Calculated properties

| Crystal | Symmetry | Functional | Result |
|---|---|---|---|
| Mg2Ni4Ga3 | Cmce | r²SCAN | absorption of a small sphere in water (400 to 700 nm) 21 μm²/μm³; absorption of a small sphere in water (700 to 1350 nm) 4.4 μm²/μm³ |
| YAg₂Sn₂ | P4/nmm, no. 129 | r²SCAN | nearest neighbours (Ag–Sn) 2.62 Å; nearest neighbours (Y–Sn) 3.26 Å |